First-principles data

Mn$_{4}$FeGe$_{3}$ (P-31m, No. 162) / r2SCAN / energy above hull 0.0 meV/atom / cohesive energy 3.83 eV/atom / states at Fermi level 0.38 per eV per atom / unenhanced Sommerfeld coefficient 7.12 mJ/(mol K²) / density 7.39 g/cm³
BiP (C2/m, No. 12) / r²SCAN+rVV10 / energy above hull 53 meV/atom / cohesive energy 2.99 eV/atom / states at Fermi level 0.13 per eV per atom / unenhanced Sommerfeld coefficient 0.60 mJ/(mol K²) / density 7.36 g/cm³ / formation energy with spin-orbit coupling 0.074 eV/atom
Sc$_{3}$AuIn$_{2}$ (P4/mmm, No. 123) / r2SCAN / energy above hull 30 meV/atom / cohesive energy 4.02 eV/atom / states at Fermi level 0.60 per eV per atom / unenhanced Sommerfeld coefficient 8.46 mJ/(mol K²) / density 7.25 g/cm³ / formation energy with spin-orbit coupling -0.650 eV/atom
Hf$_{2}$Ni$_{3}$CuIn$_{2}$ (P3m1, No. 156) / r2SCAN / energy above hull 33 meV/atom / cohesive energy 4.79 eV/atom / states at Fermi level 0.42 per eV per atom / unenhanced Sommerfeld coefficient 7.92 mJ/(mol K²) / density 10.82 g/cm³ / formation energy with spin-orbit coupling -0.368 eV/atom
Sn$_{5}$TeS$_{4}$ (C2/m, No. 12) / r²SCAN+rVV10 / energy above hull 90 meV/atom / cohesive energy 3.60 eV/atom / states at Fermi level 0.003 per eV per atom / unenhanced Sommerfeld coefficient 0.08 mJ/(mol K²) / density 5.50 g/cm³ / formation energy with spin-orbit coupling -0.372 eV/atom
CoNi$_{2}$Pd$_{6}$ (Fmmm, No. 69) / r2SCAN / energy above hull 4 meV/atom / cohesive energy 4.31 eV/atom / states at Fermi level 0.79 per eV per atom / unenhanced Sommerfeld coefficient 16.83 mJ/(mol K²) / density 10.97 g/cm³
ZrCrAl4 (Pmma) / r2SCAN / energy above hull 245 meV/atom / cohesive energy 4.11 eV/atom / states at Fermi level 0.39 per eV per atom / unenhanced Sommerfeld coefficient 5.52 mJ/(mol K²) / density 4.14 g/cm³
CuCl$_{5}$ (P2/m, No. 10) / r²SCAN+rVV10 / energy above hull 104 meV/atom / cohesive energy 2.18 eV/atom / states at Fermi level 0.56 per eV per atom / unenhanced Sommerfeld coefficient 7.86 mJ/(mol K²) / density 2.85 g/cm³
Y$_{4}$ZrZn$_{5}$ (P4/mmm, No. 123) / r2SCAN / energy above hull 17 meV/atom / cohesive energy 3.31 eV/atom / states at Fermi level 0.76 per eV per atom / unenhanced Sommerfeld coefficient 17.9 mJ/(mol K²) / density 5.91 g/cm³
Ta$_{2}$VRu (P4/mmm, No. 123) / r2SCAN / energy above hull 14 meV/atom / cohesive energy 7.06 eV/atom / states at Fermi level 0.48 per eV per atom / unenhanced Sommerfeld coefficient 4.56 mJ/(mol K²) / density 13.72 g/cm³ / formation energy with spin-orbit coupling -0.350 eV/atom
BaTaRuAs$_{2}$ (I-4m2, No. 119) / r2SCAN / energy above hull 69 meV/atom / cohesive energy 5.19 eV/atom / states at Fermi level 0.55 per eV per atom / unenhanced Sommerfeld coefficient 6.45 mJ/(mol K²) / density 8.44 g/cm³ / formation energy with spin-orbit coupling -0.785 eV/atom
MgIrSi$_{2}$ (Cmcm, No. 63) / r2SCAN / energy above hull 11 meV/atom / cohesive energy 5.10 eV/atom / states at Fermi level 0.26 per eV per atom / unenhanced Sommerfeld coefficient 2.44 mJ/(mol K²) / density 7.42 g/cm³ / formation energy with spin-orbit coupling -0.551 eV/atom